- K3InAs2 in Ibam, (110) face: r²SCAN+rVV10 surface formation energy 0.40 J m⁻²
- ZnIn2SnN4 in I-42m, (111) face: r2SCAN (remark: may be polar) surface formation energy 1.85 J m⁻²
- MgLaNi2Si2 in P-3m1, (11-20) face, d_slab = 8.2 Å: SevenNet-l3i5 (machine-learned potential) surface formation energy 1.11 J m⁻²
- Ta6O in C2/c, (112) face: r2SCAN surface formation energy 2.48 J m⁻²
- Rb2CuTaS4 in Fddd, (100) face, d_slab = 4.1 Å: r2SCAN surface formation energy 1.07 J m⁻²
- monoclinic N2O4, (21-2) face: r²SCAN+rVV10 surface formation energy 0.16 J m⁻²
- TiAl5 in P6322, (10-11) surface: r2SCAN surface formation energy 1.31 J m⁻²
- MgNiIn4 in I4/mcm, (110) face, spin-restricted: r²SCAN+rVV10 surface formation energy 0.80 J m⁻²
- VO2(B) in C2/m, (60-1) surface: r2SCAN surface formation energy 0.89 J m⁻²
- Nb5Mo4Cu in P4/mmm, (101) face, d_slab = 9.4 Å: r2SCAN surface formation energy 3.05 J m⁻²
- Ta5Mo3 in C2/m, (010) face, d_slab = 8.0 Å: HSE06 (remark: doubtful: it includes the strain energy of another functional's geometry) surface formation energy 3.33 J m⁻²
- Mg4NiCu in P4/mcc, (101) face, d_slab = 8.0 Å: MACE-MPA-0 (machine-learned potential) surface formation energy 0.91 J m⁻²
- CaMg15Cd8Te8Se16 in P1, (-131) face: r2SCAN surface formation energy 0.38 J m⁻²
- Ba2CaMoO6 in Fm-3m, (111) face: r²SCAN+rVV10 surface formation energy 1.32 J m⁻²
- Cr5B3 in I4/mcm, (101) surface, no spin: r2SCAN surface formation energy 3.80 J m⁻²
- Zn3Al2Se6 in R3, (11-23) face: r2SCAN surface formation energy 0.49 J m⁻²
- ThMn4C4 in I4/m, (121) surface: r2SCAN surface formation energy 1.68 J m⁻²
- Ni3RhGa4 in R3, (11-23) face, spin-restricted: PBEsol surface formation energy 1.66 J m⁻²
- BaNb2O6 in Pbam, (110) face: r²SCAN+rVV10 surface formation energy 1.10 J m⁻²
- Sc3Ru3RhSn in R-3m, (01-12) face: r2SCAN surface formation energy 2.23 J m⁻²
- Sr7Ga16CrTe16Se16 in P2, (10-1) face: r2SCAN surface formation energy 0.25 J m⁻²
- La6Rh5 in P-31m, (10-10) face: LDA surface formation energy 1.12 J m⁻²
- Pt2Mo-type MoNi2, (031) face, spin-restricted: r2SCAN surface formation energy 2.75 J m⁻²
- Cu2GaF6 in Pnnm, (101) face, terminated by F over CuF: r2SCAN surface formation energy 0.23 J m⁻²
- Mg6AgAl in I4/mmm, (100) face, d_slab = 6.7 Å: MACE-MPA-0 (machine-learned potential) surface formation energy 0.70 J m⁻²
- YPt2Pd3 in R-3m, (0001) face, d_slab = 14.0 Å: PET-OMAD-S (machine-learned potential) surface formation energy 1.42 J m⁻²
- Pt5GeP in P4/mmm, (001) face: r2SCAN surface formation energy 0.75 J m⁻²
- LiBeVO4 in R3, (10-11) face: r2SCAN surface formation energy 0.75 J m⁻²
- Y3NiSn5 in P-62m, (10-10) face, d_slab = 13.3 Å: LDA (remark: doubtful: it includes the strain energy of another functional's geometry) surface formation energy 0.72 J m⁻²
- Th5Rh2 in C2/c, (110) face: r2SCAN surface formation energy 1.29 J m⁻²
- MnIr5 in P2/m, (100) face, terminated by half a layer of Mn over Ir: r2SCAN surface formation energy 2.77 J m⁻²
- AlCrO3 in C2/c, (22-1) face: r²SCAN+U (remark: may be polar) surface formation energy 1.59 J m⁻²